Simulation summary

Formula  Space group  Case  Functional  Remark  Result
Ca$_{2}$MgAs$_{2}$  Cmc2$_{1}$  Ca-site Li (Li$_{\mathrm{Ca}}$), position 4a, x/a = 0, y/b = 0.03, z/c = 0  HSE06  -  (0/-) defect level above the top of the valence band 0.04 eV; (0/-) defect level below the bottom of the conduction band 1.86 eV
La$_{5}$Sn$_{3}$Br  P6$_{3}$/mcm  -  r2SCAN  -  bulk modulus 54 GPa
Tl$_{3}$SbS$_{3}$  R3m  S-site O (O$_{\mathrm{S}}$), growth conditions giving the lowest defect formation energy  r2SCAN+rVV10 with HSE06 band edges  -  defect formation energy with E$_{F}$ halfway between the VBM and CBM 0.57 eV
Ba2ZnPN  P21/m  -  r2SCAN+rVV10  -  nearest-neighbour Zn–N distance 1.92 Å; nearest-neighbour Zn–P distance 2.40 Å; nearest-neighbour Ba–N distance 2.63 Å
Na$_{6}$LaLuAs$_{4}$  C2/m  -  PET-OMAD-S (machine-learned potential)  -  VRH shear modulus G 23.99 GPa; VRH-averaged elastic modulus E 59.74 GPa; frequency of the highest optical mode at Γ in the computed cell 250.9 cm-1; ΔH$_{mix}$ relative to Na$_{3}$LaAs$_{2}$ (P-3m1) and Na$_{3}$LuAs$_{2}$ (P-3m1) 7.400 meV per atom; Poisson's ratio (Voigt–Reuss–Hill average) 0.245; polycrystalline P-wave velocity 3.936 km/s
WSi2N4 on MoSeS  -  -  r2SCAN+rVV10 with HSE06 band edges  this method failed a lab check: barrier for holes  valence band offset E$_{v}$(MoSeS) − E$_{v}$(WSi$_{2}$N$_{4}$) -0.615 eV
a-HfTaLaO$_{x}$ (Hf:Ta:La = 40:35:25)  -  -  r2SCAN+rVV10  a learned potential made the glass  high-frequency dielectric constant 4.35; static permittivity ε$_{s}$ 22.1
Rb$_{2}$Cu$_{2}$CrTe$_{4}$  C2/m  -  r2SCAN+rVV10  -  magnitude of the spin contribution to the chromium magnetic moment in the presence of SOC 3.20 μB
Fe2TiO5  C2/c  -  r2SCAN+U  -  electron effective mass m$_{n}$* (density of states) 5.5 mₑ; effective density of states for electrons at T = 300 K 3.2e+20 per cm³; energy of the next same-spin conduction band above the lowest conduction band 0.01 eV; hole mass 2.4 mₑ; hole density-of-states effective mass 3.2 mₑ; valence-band effective DOS at 300 K 1.4e+20 per cm³
KZnHgGaSe$_{4}$  I-4  -  r2SCAN  -  electron effective mass m* 0.14 mₑ
GaPSe$_{2}$S$_{2}$  C2  -  r2SCAN+rVV10  -  magnetization M 0.00 μB/atom
K$_{2}$HfTe$_{3}$  C2/m  -  HSE06  -  calculated E$_{g}$^dir 2.11 eV